formula; symmetry; system; theory; remark; result; measured
CuMo5; Cmmm, No. 65; -; HSE06; -; mean density of states in a window of roughly ±0.2 eV centred on E_F 0.632 states/eV per atom; -
gamma-TiAl; P4/mmm; -; LDA; -; "mean density of states in a window of roughly ±0.2 eV centred on E_F 0.921 states/eV per atom; average v_F 3.628 10⁵ m/s"; -
MnPt; Pmma, No. 51; -; PBEsol; not the ground state; "mean density of states in a window of roughly ±0.2 eV centred on E_F 0.544 states/eV per atom; spin polarization around the Fermi energy -12.12 %; maximum local spin moment 3.849 μ_B"; MnPt (P4/mmm): ordered moment 4.3 μB (for Mn, atomically ordered)
Sc2AsS(11-20) surface; R-3m, No. 166; 9.3 Å thick; MS1; -; mean density of states in a window of roughly ±0.2 eV centred on E_F 0.481 states/eV per atom; -
Sc2CuGeO5; P3m1; -; LDA; -; "mean density of states in a window of roughly ±0.2 eV centred on E_F 0.488 states/eV per atom; maximum local spin moment 0.027 μ_B"; -
MgLu2N; P63/mmc, No. 194; -; HSE06; doubtful: the k-mesh, or the interpolation on it, may be too coarse; mean density of states in a window of roughly ±0.2 eV centred on E_F 0.703 states/eV per atom; -
GdGa2; P6/mmm; -; HSEsol; -; "mean density of states in a window of roughly ±0.2 eV centred on E_F 0.326 states/eV per atom; spin polarization around the Fermi energy -7.67 %; maximum local spin moment 7.181 μ_B"; -
Sc3Co4Zn; R-3m, No. 166; in the unit cell of Sc3Rh4Zn; HLE17; -; mean density of states in a window of roughly ±0.2 eV centred on E_F 0.511 states/eV per atom; -
ZrTaC2; P4/nmm; (100) surface, 9.6 Å film; HSE06; doubtful; mean density of states in a window of roughly ±0.2 eV centred on E_F 0.322 states/eV per atom; -
Ti5Pd; Cmmm, No. 65; -; HSE06; -; mean density of states in a window of roughly ±0.2 eV centred on E_F 0.885 states/eV per atom; -
Y2AsTe; R-3m, No. 166; -; r2SCAN-L; -; "mean density of states in a window of roughly ±0.2 eV centred on E_F 0.392 states/eV per atom; average v_F 5.853 10⁵ m/s"; -
SrYZn2Ga2; P-3m1, No. 164; -; PBEsol; -; "mean density of states in a window of roughly ±0.2 eV centred on E_F 0.397 states/eV per atom; Hill shear modulus 42.05 GPa; E_VRH 101.3 GPa; elastic stiffness c11 146.8 GPa; elastic stiffness c12 24.47 GPa; elastic stiffness c13 28.94 GPa"; -
In3BN4; P-43m, No. 215; at 9 gigapascals; PBEsol; -; mean density of states in a window of roughly ±0.2 eV centred on E_F 0.036 states/eV per atom; -
HfTiCSb; P63mc, No. 186; -; HISS+SOC; -; mean density of states in a window of roughly ±0.2 eV centred on E_F 0.423 states/eV per atom; -
Ta2ZnAl; Amm2, No. 38; under biaxial strain of +2% in the (001) plane; rev-vdW-DF2; -; "mean density of states in a window of roughly ±0.2 eV centred on E_F 0.484 states/eV per atom; average v_F 3.814 10⁵ m/s"; -
ZrVS2Se2; P-3m1, No. 164; -; rev-vdW-DF2; doubtful: the average over energy may be far from the value at the Fermi level itself, and can even change the other way; mean density of states in a window of roughly ±0.2 eV centred on E_F 0.345 states/eV per atom; -
WInOBr4; C2/m; -4.5% biaxial strain in the (100) plane; optB88-vdW; -; mean density of states in a window of roughly ±0.2 eV centred on E_F 0.783 states/eV per atom; -
Hf2Si; I4/mcm; -2% uniaxial strain along [110]; r2SCAN; -; "mean density of states in a window of roughly ±0.2 eV centred on E_F 0.366 states/eV per atom; strain energy per atom 5.866 meV atom⁻¹; uniaxial stress (+ tensile, − compressive) -5.052 GPa"; -
BaMg2Cu; R3m; -; MS-PBEl; -; "mean density of states in a window of roughly ±0.2 eV centred on E_F 0.674 states/eV per atom; average v_F 4.893 10⁵ m/s"; -
Y4Cu2ZnGa; R-3m, No. 166; -; r2SCAN+rVV10; -; mean density of states in a window of roughly ±0.2 eV centred on E_F 0.666 states/eV per atom; -
TaTiGe2Si2; C2, No. 5; -; OFR2; -; mean density of states in a window of roughly ±0.2 eV centred on E_F 0.306 states/eV per atom; -
Ti4SiCN2; Pmm2, No. 25; in the unit cell of Mo4SiCN2; r2SCAN; -; mean density of states in a window of roughly ±0.2 eV centred on E_F 0.545 states/eV per atom; -
MnFe2Co3; C2/m; -; HSE06; -; "mean density of states in a window of roughly ±0.2 eV centred on E_F 0.267 states/eV per atom; spin polarization around the Fermi energy -31.82 %; maximum local spin moment 3.488 μ_B"; -
Sr2Cu2CdO2S2; I4/mmm; on the lattice of Sr2Cu2ZnO2S2; AM05; -; mean density of states in a window of roughly ±0.2 eV centred on E_F 0.051 states/eV per atom; -